Calculated properties

Be2Zn3S5 (space group R3m) (at 5 GPa) was studied in DFT (PBEsol), where its average volume per atom equals 16.3 Å³ per atom.
Cd2BeSSe2 (space group P3m1) was studied in HSE06 hybrid DFT, where its calculated VBM–CBM gap equals 2.01 eV.
ordered LiTlSe1.5S0.5 (space group C2) was studied in r2SCAN+rVV10 shifted to the HSE06 gap, where its calculated offset of the absorption onset above the band gap equals 0.07 eV, its optical absorption edge at 10 μm⁻¹ (direct transitions only) equals 2.46 eV, its direct-transition absorption coefficient α(589 nm) equals 5.7 per μm and its theoretical maximum power conversion efficiency of a 0.5 μm thick solar cell from direct absorption equals 26.4 %.
The (100) surface of Cd4MnS4Se (space group I-4) (18.3 Å film) was studied in HSE06 hybrid DFT, where its CBM depth below vacuum equals 4.56 eV.
CaLa2BiO6 (space group R3) was studied in r2SCAN meta-GGA, where its energy above the convex hull equals 97 meV atom⁻¹, its cohesive energy per atom equals 5.72 eV atom⁻¹, its mass per unit volume equals 6.46 g cm⁻³ and its ΔHf (incl. SOC) equals -2.745 eV atom⁻¹.
Within r2SCAN+rVV10, CrSnTe4 (space group Imma) is found to have a Fermi-level density of states g(EF) in the presence of SOC of 0.42 per eV per atom.
TiMnCoPt (space group Pmmm) was studied in r2SCAN meta-GGA (remark: metallic, and in good metals electrons carry most of the heat), where its K/G equals 2.30, its longitudinal wave speed cL equals 4.92 km/s, its transverse speed of sound equals 2.58 km/s, its Debye-averaged speed of sound equals 2.89 km/s, its θ_Debye equals 358 K and its glass limit of κ_lat equals 0.97 W m⁻¹ K⁻¹.
Ti4BC2 (space group Cmcm) was studied in r2SCAN meta-GGA, where its 400–700 nm absorption cross section per volume of a sphere in water in the small-particle limit equals 13 μm²/μm³ and its 700–1350 nm absorption cross section per volume of a sphere in water in the small-particle limit equals 5.8 μm²/μm³.
full-Heusler Co2FeGa (110) grown on hexagonal WC (10-11), lattice match 3 was studied in r2SCAN+rVV10, where its interface separation energy equals 4.09 J/m^2, its shortest nearest-neighbour distance across the interface equals 2.13 Å and its work function difference (Co2FeGa minus WC) equals 0.507 eV.
Ba3La4O9 (space group R3) was studied in DFT (PBEsol), where its static dielectric constant ε0 equals 30.3.
LaRhIn5 (space group P4/mmm) was studied in r2SCAN meta-GGA, where its ρa(300 K) equals 12 micro-ohm cm and its electrical resistivity along the c axis at room temperature equals 19 micro-ohm cm.
Within r2SCAN meta-GGA, beta-LiSn (space group I4_1/amd) is found to have a partial DOS of Sn 5s states at EF per eV and Sn atom of 0.060 and a partial DOS of Sn 5p states at EF per eV and Sn atom of 0.38.
Ca2(AsO4)Cl (space group Pbcm) (at 600 K) was studied in r2SCAN meta-GGA, where its a-axis κph within one 100 nm crystallite equals 1.1 W m⁻¹ K⁻¹, its phonon thermal conductivity in the b direction inside one 100 nm grain equals 1.7 W m⁻¹ K⁻¹ and its lattice thermal conductivity along the c axis within a single 100 nm grain equals 1.2 W m⁻¹ K⁻¹.
fcc Ni (110) grown on hexagonal NaO (10-10) was studied in r2SCAN+rVV10 (remark: this method failed a lab check: work of separation), where its interface separation energy equals 3.37 J/m^2.
ScCo2ZnGe2 (space group P-3m1) was studied in PBEsol+DMFT, where its largest long-lived d-shell local moment in the paramagnetic state equals 0.157 μB, its largest instantaneous d-shell magnetic moment equals 1.366 μB and its quasiparticle mass enhancement equals 1.291.
Within r2SCAN+rVV10, ordered Sn0.5Ge0.5Se (space group Pmc2_1) is found to have an energy above the convex hull of 21 meV atom⁻¹, a cohesive energy per atom of 3.57 eV atom⁻¹, a mass per unit volume of 5.73 g cm⁻³ and a ΔHf (incl. SOC) of -0.333 eV atom⁻¹.
Within TM, a neutral K interstitial in Rb2KTeH (space group P4/mmm) (40-atom cell) is found to have a calculated largest energy gap near the Fermi level of 2.445 eV and a calculated highest occupied to lowest unoccupied eigenvalue gap of 0.000 eV.
Within r2SCAN meta-GGA, AgAu5Bi (space group P4/mmm) is found to have a 6p orbital population per Bi atom (occupied states) of 3.3 and an occupied Bi 6p band center relative to the Fermi level of -3.35 eV.
CoCr2Se4 (space group C2/m) (+3% biaxial strain in the (001) plane) was studied in DFT (PBEsol), where its electronic density of states near the Fermi level (within about 0.2 eV) equals 0.417 states/eV per atom, its spin polarization P close to the Fermi level equals 66.27 %, its maximum spin magnetic moment on a single atom equals 2.860 μB, its strain energy per atom equals 13.01 meV atom⁻¹ and its mean in-plane stress σ∥ (positive = tensile) equals 3.968 GPa.
The (111) facet of rock-salt neodymium bismuthide (terminated by half a plane of Nd, with Bi beneath) was studied in r2SCAN+rVV10, where its average surface stress (fxx + fyy)/2 (positive in tension) equals -0.2 N/m.
The (10-10) surface of Sr3Au2 (space group R-3) (ending in Sr2Au over Au) was studied in r2SCAN meta-GGA, where its outward relaxation of surface Sr atoms relative to the slab center equals -0.08 Å and its outward relaxation of surface Au atoms relative to the slab center equals -0.61 Å.
CsGa3 (space group I-4m2) was studied in HSE06+SOC, where its intrinsic a-axis thermopower at room temperature equals 208 μV/K, its intrinsic a-axis thermopower at 600 K equals 138 μV/K, its intrinsic a-axis thermopower at 900 K equals 90 μV/K, its intrinsic Seebeck coefficient along the c axis at room temperature equals -257 μV/K, its intrinsic Seebeck coefficient along the c axis at 600 K equals -173 μV/K and its intrinsic Seebeck coefficient along the c axis at 900 K equals -168 μV/K.
Within a search for surface states (r2SCAN), MgAlBO4 (space group Pnma) (remark: may differ on a face or cut of like energy) is found to have a calculated intrusion of empty surface bands into the bulk gap of 2.30 eV, a calculated energy by which filled surface states extend into the bandgap of 0.48 eV and a calculated combined extension of occupied and unoccupied surface states into the gap of 2.78 eV.
CsKTl2Cl4 (space group P2/m) was studied in r2SCAN+rVV10, where its electron effective mass equals 0.53 mₑ.